{"compound": "cesium platinum selenide Cs2Pt3Se4", "space_group": "Fmmm", "method": "PBE", "total magnetic moment [μB/formula unit]": 0.00}
{"compound": "yttrium cobalt titanium oxide Y2CoTiO6", "space_group": "P21/c", "method": "PBE+U", "total magnetic moment [μB/formula unit]": 0.00}